Computed values

Compound & Space group & Method & Result \\
\hline
InAlI4 & P21/m & r2SCAN+rVV10 & unit cell volume 985.4 Å³; number of formula units Z 4 \\
Y2ZnAs4 & P-4m2 & DFT (PBEsol) & unit cell volume (Z = 1) 145.1 Å³ \\
L10 CoNi & P4/mmm & DFT (PBEsol) & unit cell volume (Z = 1) 20.79 Å³ \\
Rb4NaAgLi2Te4 & I-42m & WC & unit cell volume (Z = 2) 783.7 Å³ \\
Mg5HgSSe5 & R3 & r2SCAN meta-GGA & unit cell volume (hexagonal axes, 36 atoms) 938.5 Å³; volume per atom 26.07 Å³ \\
In2AlSb3 & I4/mmm & DFT (PBEsol) & unit cell volume 312.2 Å³; number of formula units Z 2; volume per atom 26.02 Å³ \\
Mg3Ag2P2S & P4/mmm & PET-OMAD-S (machine-learned potential) & unit cell volume (8 atoms) 140.6 Å³ \\
7M weberite Ca2Ta2O7 & - & r2SCAN0 & unit cell volume (308 atoms) 3918 Å³ \\
ZrSnPtSe5S & Cm & r2SCAN+rVV10 & unit cell volume 427.8 Å³; number of atoms in the cell 18 \\
monoclinic CoGe & - & SevenNet-0 (machine-learned potential) & unit cell volume (16 atoms) 212.7 Å³; volume per atom 13.29 Å³ \\
Sc2TeSe3 & P1 & PET-OMat-S (machine-learned potential) & unit cell volume 318.0 Å³; number of formula units Z 2 \\
CaPb2IrO6 & P21/c & r2SCAN meta-GGA & unit cell volume 279.0 Å³; number of formula units Z 2; volume per atom 13.95 Å³ \\
LaNbO4 & I41/a & PET-OMAD-S (machine-learned potential) & unit cell volume (24 atoms) 341.6 Å³; volume per atom 14.23 Å³ \\
Al2HfTe5 & Cmcm & r2SCAN+rVV10 & unit cell volume 1101 Å³; number of formula units Z 4; volume per atom 34.40 Å³ \\
Ta4Co6AgCu & Cm & DFT (PBEsol) & unit cell volume 310.6 Å³; number of formula units Z 2 \\
rock-salt CaSe & - & r2SCAN+rVV10 & unit cell volume (8 atoms) 206.2 Å³ \\